Calculated properties

HfO2 (Pca21), F on O's site next to Y on Hf's site by DFT-HSE06 => transition level above valence band (+1/0) 0.43 eV, transition level below conduction band (+1/0) 5.66 eV, transition level above valence band (0/-2) 5.63 eV, transition level below conduction band (0/-2) 0.45 eV
ZnZr$_{2}$Sc (No. 99) by DFT-r2SCAN => resistivity times mean free path along worst axis 38.3 ×10⁻¹⁶ Ω m², spin polarisation of current 18 %
ordered Mg$_{0.125}$Cd$_{0.875}$Te (No. 216), mobile holes (h⁺) by r2SCAN + spin-orbit coupling => Seebeck coefficient at 600 K (doping 1e+18 per cm³) 574 μV/K, Seebeck coefficient at 600 K (doping 1e+19 per cm³) 377 μV/K, Seebeck coefficient at 600 K (doping 1e+20 per cm³) 191 μV/K, Seebeck coefficient at 600 K (doping 1e+21 per cm³) 59 μV/K
TaVRu2 (P4/mmm) by DFT-r2SCAN => reflectance (450 nm) 62 %, reflectance (550 nm) 59 %, reflectance (633 nm) 58 %, reflectance (650 nm) 59 %
InYPbBr$_{6}$ (No. 163) by r2SCAN+rVV10 shifted to the HSE06 gap => onset of direct absorption at 1 per μm 3.82 eV, calculated onset above band gap 0.06 eV, onset of direct absorption at 10 per μm 3.99 eV, direct absorption at 589 nm 0.00 per μm, efficiency of an ideal solar cell 0.5 μm thick by direct absorption 0.2 %
Na5ReO6 (C2/m) by DFT-r2SCAN => energy above hull 0.0 meV/atom, cohesive energy 4.41 eV/atom, density 4.65 g/cm³, formation energy with spin-orbit coupling -1.906 eV/atom
CuCsAs (No. 12), -1% biaxial strain in the (100) plane by DFT-HSE06 (remark: doubtful: the k-mesh, or the interpolation on it, may be too coarse) => energy relative to the unstrained cell 1.352 meV/atom, mean in-plane stress, positive in tension -0.658 GPa
HgLi$_{2}$GeSe$_{4}$ (No. 33) by r2SCAN+rVV10 => density 5.08 g/cm³, energy above competing phases -3 meV/atom, cohesive energy 3.10 eV/atom [experiment: HgLi2GeSe4 (orthorhombic, Pmn21): density = 5.119 g/cm³ (calculated from X-ray cell)]
clinopyroxene ZnSiO$_{3}$, at 300 K by DFT-r2SCAN => median speed (heat carriers along the worst direction) 1.9 km/s, median lifetime (heat carriers along the worst direction) 3.9 ps
Rh$_{3}$GaO$_{6}$ (No. 10) by DFT-r2SCAN => energy of formation -1.11 eV per atom
Fe$_{5}$Sc$_{2}$C$_{4}$ (No. 69) by DFT-r2SCAN => mean interband ε2 from 800 to 2500 nm 27
ordered Mg$_{0.75}$Cd$_{0.25}$S (No. 215) by DFT-r2SCAN => energy above hull 24 meV/atom, cohesive energy 3.69 eV/atom, density 2.79 g/cm³
SnPdF$_{6}$ (No. 148) by the RPA on formation and cohesion (on r2SCAN's orbitals) => cohesive energy by the RPA 3.51 eV per atom
CoSi$_{2}$/Si interface with CoSi$_{2}$(110) ∥ Si(110) by DFT-HSE06 (remark: an idealized interface; the same calculation in r2SCAN failed its lab check) => electron barrier 0.45 eV, hole barrier 0.70 eV
YBi2SbO8 (Cmmm) by DFT-r2SCAN => states at Fermi level with spin-orbit coupling 0.16 per eV per atom
tetragonal MoRhZr2 (P4/mmm, No. 123) by r2SCAN+SOC => density of states within about 0.4 eV of the Fermi level 0.778 states/eV per atom